[PET-OMAD-S (machine-learned potential)] zinc-blende CuCl (F-43m): unit cell volume = 147.8 Å³, number of formula units Z = 4
[DFT (r2SCAN)] Ga3Au3Pd (C2/m): cell volume V (Z = 4) = 511.8 Å³, volume per atom = 18.28 Å³
[r2SCAN+rVV10] ZrSSe (P21/m): unit cell volume (Z = 2) = 146.4 Å³
[MACE-MPA-0 (machine-learned potential)] MgOsO3 (R-3): volume of the unit cell (hexagonal axes) = 319.4 Å³, number of atoms in the cell = 30, volume per atom = 10.65 Å³
[DFT (r2SCAN)] BaIn2O4 (P21/c): unit cell volume (Z = 8) = 832.7 Å³, volume per atom = 14.87 Å³
[DFT (r2SCAN)] Mg2LiNaN2 (P21/m): unit cell volume = 153.2 Å³, number of formula units Z = 2
[hybrid DFT (HSE06)] BiO2 (C2/c): cell volume (24 atoms) = 357.8 Å³
[PET-OMat-S (machine-learned potential)] Pt3Pd9Hf2Sc2 (Fmm2): unit-cell volume = 1030 Å³, number of formula units Z = 4
[DFT (PBEsol)] GdB3C3 (R3m): volume of the conventional unit cell (hexagonal axes, Z = 3) = 205.0 Å³, volume per atom = 9.761 Å³
[hybrid DFT (HSE06)] Zn2Mo (R-3m): cell volume V (hexagonal axes) = 134.8 Å³, number of atoms in the cell = 9, volume per atom = 14.98 Å³
[PET-OMat-S (machine-learned potential)] CrNb3C4 (Pm-3m): conventional cell volume = 87.78 Å³, number of formula units Z = 1
[LAK] CuSiO3·H2O dioptase: unit cell volume (hexagonal axes, Z = 18) = 1452 Å³
[DFT (r2SCAN)] PtInSi2 (P-1): conventional cell volume = 1496 Å³, number of atoms in the cell = 80
[DFT (r2SCAN)] NbHfGe (I4/mmm): unit cell volume = 218.8 Å³, number of atoms in the cell = 12
[DFT (r2SCAN)] LaFe2B2 (I4/mmm): conventional cell volume = 136.8 Å³, number of formula units Z = 2, volume per atom = 13.68 Å³
[DFT (r2SCAN)] Al3Au2Ca (C2/m): volume of the unit cell (Z = 6) = 698.4 Å³, volume per atom = 19.40 Å³